DFT results

[r2SCAN] ZnNi4O8 [R-3m], (01-12) surface, ending in O over Ni2O2: work function Φ = 6.47 eV
[r2SCAN] anatase TiO2: frequency-pressure slope of the highest phonon mode = 3.9 cm-1/GPa, Grüneisen constant of the highest-frequency vibration = 1.18, minimum phonon Gruneisen parameter with a low-frequency cutoff of 50 cm-1 = -1.08, K = 190 GPa [experiment: bulk modulus = 179 GPa (anatase, K' refined as 4.5, high-pressure X-ray diffraction)]
[r2SCAN+rVV10] Sr(111) on B-ended HfB2(0001) (aluminium diboride structure): work of separation = 3.53 J m-2, Young–Dupré contact angle = 0 deg, equilibrium interface separation deq = 2.21 Å
[r2SCAN] orthorhombic UFeSi [Pnma, no. 62]: magnitude of the spin contribution to the uranium magnetic moment in the presence of SOC = 1.86 μ_B, magnitude of the spin contribution to the iron magnetic moment in the presence of SOC = 2.02 μ_B, total spin moment (SOC included) = 0.42 μB per formula unit
[r2SCAN+U+rVV10 shifted to the HSE06 gap] Cs2MoCl4F2 [C2/m]: long-wavelength refractive index = 1.75, high-frequency dielectric constant ε∞ = 3.08, n(589 nm) = 1.80, birefringence Δn at long wavelengths = 0.128, 589 nm birefringence = 0.163, direct absorption onset at α = 1 μm⁻¹ = 3.50 eV
[SevenNet-l3i5 (machine-learned potential)] Zn2VSe4 [I-4]: formation energy = -0.58 eV per atom
[r2SCAN shifted to the HSE06 gap] monoclinic HfSnF6 [C2/m, no. 12]: direct absorption onset at α = 1 μm⁻¹ = 5.80 eV, calculated absorption onset energy minus bandgap = 0.02 eV, direct absorption onset at α = 10 μm⁻¹ = 6.05 eV, optical absorption coefficient for vertical transitions at a wavelength of 589 nm = 0.00 per μm, limiting efficiency of a 0.5-micrometre-thick solar cell based on the direct absorption spectrum = 0.0 %
[PBEsol+DMFT] cubic Co2FeSi [Fm-3m, no. 225], +5.4% shear strain between [001] and [110]: maximum long-time d-shell magnetic moment in the paramagnetic phase = 2.469 μ_B, maximum short-time (τ = 0) d-shell moment = 2.687 μ_B
[MACE-MPA-0 (machine-learned potential)] orthorhombic Mo2Ru3Ag3 [Amm2, no. 38]: shear modulus (VRH average) = 47.39 GPa, Young's modulus (Voigt–Reuss–Hill average) = 128.9 GPa, Poisson's ratio νH in the Hill approximation = 0.359, longitudinal acoustic velocity (polycrystalline average) = 4.465 km/s, vt (polycrystal) = 2.091 km/s, θD^el = 280.0 K
[PBEsol] tetragonal Sc3AgIn2 [P4/mmm, no. 123]: calculated energy band gap = 0.00 eV
[r2SCAN] rhombohedral Ag6SnF12 [R-3, no. 148]: average vibrational frequency of the silver atoms = 100 1/cm, average vibrational frequency of the tin atoms = 211 1/cm, average vibrational frequency of the fluorine atoms = 230 1/cm
[r2SCAN + SOC] chalcopyrite AgGaSe2 [I-42d] (remark: The undoped crystal's own electrons and holes change the coefficient by 10 μV/K or more up to 10¹⁸ per cm³ at 900 K, and the second set's often at heavier doping and lower temperature too. Those values hang on the gap, and on giving electrons and holes the same relaxation time. r2SCAN usually makes a gap too narrow. HSE06 gives these bands a gap of 1.41 eV): intrinsic Seebeck coefficient at 600 K = -522 μV K⁻¹, intrinsic Seebeck coefficient at 900 K = -364 μV K⁻¹
[r2SCAN+rVV10] orthorhombic Fr2Li2HfTe4 [C222, no. 21]: E_above_hull = 0.0 meV per atom, volumetric mass density = 5.57 g/cm^3, ΔEf with SOC = -1.196 eV per atom
[r2SCAN] trigonal LaSc3InN5 [P3, no. 143]: volumetric mass density = 5.63 g/cm^3, decomposition energy (negative if stable) = 89 meV per atom, atomization energy per atom = 5.78 eV per atom
[r2SCAN + SOC] rhombohedral Hf2Ru3Sb2 [R3m, no. 160] (remark: The undoped crystal's own electrons and holes change the coefficient by 10 μV/K or more up to 10¹⁸ per cm³ at 600 K and up to 10¹⁹ at 900 K, and the second set's often at heavier doping and lower temperature too. Those values hang on the gap, and on giving electrons and holes the same relaxation time. HSE06 gives these bands a gap of 1.05 eV): intrinsic Seebeck coefficient along the a axis at 600 K = 486 μV K⁻¹, intrinsic Seebeck coefficient along the a axis at 900 K = 354 μV K⁻¹, Sc (undoped, 600 K) = 414 μV K⁻¹, Sc (undoped, 900 K) = 290 μV K⁻¹
[r2SCAN with HSE06 band edges] ScIn(BO3)2 [R-3], In on Sc's site, in the growth that favours it most (remark: further charges may be stable): defect formation energy at mid-gap = 0.07 eV